Calculated properties

## Tm(SeO3)Cl [Pnma], (101) surface, ending in O (out of SeO) over Se (out of SeO) and Cl, from the bulk band edges
HSE06 hybrid DFT results
remark: 4f levels left out
surface IP: 8.66 eV

## CrB-type TaB, partner: Cu(001)
r2SCAN meta-GGA results
work of adhesion W$_{ad}$ on Cu(001) (r2SCAN): 3.50 J/m2
W$_{ad}$/W$_{coh}$ with Cu(001) (r2SCAN): 1.00
r²SCAN-calculated excess energy per unit area of the interface with Cu(001): 2.35 J/m2

## tetragonal CaReN$_{2}$ [P4/mmm]
r2SCAN meta-GGA results
λ$_{dip}$ (reflectance): 690 nm
reflectance at the dip minimum: 46 %

## rhombohedral RuPt(10-11) slab [R-3m], 7.0 Å film
r2SCAN meta-GGA results
mean NN distance: 2.616 Å
slab thickness d between the centres of the outermost atoms: 6.202 Å
minimum atomic pair distance r$_{min}$: 2.537 Å